Calculated properties

Compound	Method	Valence band discontinuity ΔE_v (positive if higher in ZrO₂) [eV]	Conduction band discontinuity ΔE_c (positive if higher in ZrO₂) [eV]
Pca21 ZrO2(100) on I4/mmm Ba2HfS4(001)	r2SCAN+rVV10 with HSE06 band edges	-2.04	1.84